First-principles data

Formula; Space group; Theory; Result
Sc5PS4; Immm; DFT-r2SCAN; "lattice parameter a 3.702 Å; cell length b 5.230 Å; c-axis length 18.50 Å"
Ba3Sn2; P43212; DFT-HSE06; computed bandgap energy 0.8 eV
Tl3Al7S12; P21; DFT-HSE06; computed bandgap energy 3.5 eV
Sn3FeNi12; P4/mmm; DFT-PBEsol; "mass density 9.667 g/cm³; mean nearest-neighbor separation 2.527 Å; lattice parameter a 3.646 Å; c-axis length 14.43 Å; average distance from the Fe site to its 12 nearest neighbors 2.487 Å"